- Ca2F2S (P-3m1), partner: Ag(111): r²SCAN work of adhesion to Ag(111) by r2SCAN 0.18 J/m², wetting ratio with Ag(111) by r2SCAN 0.10, energy of the interface with Ag(111) by r2SCAN 1.25 J/m²
- m-zirconia, nitrogen–titanium complex (N(O)–Ti(Zr)): HSE binding energy (positive if they attract) (N_O(+4) + Ti_Zr(0) → N_O–Ti_Zr(+4)) 0.75 eV, binding energy (positive if they attract) (N_O(+2) + Ti_Zr(0) → N_O–Ti_Zr(+2)) 0.67 eV, binding energy (positive if they attract) (N_O(-1) + Ti_Zr(0) → N_O–Ti_Zr(-1)) 0.11 eV, binding energy (positive if they attract) (N_O(-1) + Ti_Zr(-1) → N_O–Ti_Zr(-2)) -0.27 eV
- single-layer ZrS2 on a Tl(0001) electrode: r2SCAN+rVV10 unrelaxed work of separation 0.631 J/m², spacing 2.85 Å, work function of the contact 3.66 eV, change of vacuum level on adding the sheet 1.57 eV
- BC2La2 (C2/m): r²SCAN reflectance (450 nm) 23 %, reflectance (550 nm) 21 %, reflectance (633 nm) 22 %, reflectance (650 nm) 22 %
- ordered TiGe0.5Si0.5 (P2_1/m), at T = 600 K: r²SCAN (remark: metallic, and in good metals electrons carry most of the heat; by r2SCAN, their part is 27 W/(m K) at 300 K; the lattice part leaves out scattering by electrons, so may be too high) lattice thermal conductivity 8.5 W/(m K), isotopically pure lattice thermal conductivity 8.8 W/(m K), lattice thermal conductivity in 100 nm grains 6.4 W/(m K), lattice thermal diffusivity 3.3 mm²/s, isochoric heat capacity 2.61 MJ/(m³ K), heat capacity weighted anharmonic linewidth percent of frequency 1.1
- Cl4Cu2Zn (I-42m): GGA-PBEsol elastic Debye temperature 201.1 K
- Sr2PdGe3 (Fmmm), (111) surface: r²SCAN work function 3.45 eV
- La2Pd17 (R-3m): r²SCAN nearest neighbours (Pd–Pd) 2.63 Å, nearest neighbours (La–Pd) 3.13 Å
- Ba2Zn3GaSn4 (P-4m2): r²SCAN energy of formation -0.46 eV per atom
- Co2RuTa4Se12 (C2/m): r2SCAN+rVV10 quadrupole coupling size (Ru) 130 MHz, highest NQR line (Ru) 38.9 MHz
- MnPt4Pd3 (I4/mmm): GGA-PBEsol net moment 0.59 μB per atom
- CoGaLa2 (Cmcm): r²SCAN nearest neighbours (Co–Ga) 2.37 Å, nearest neighbours (La–Co) 2.53 Å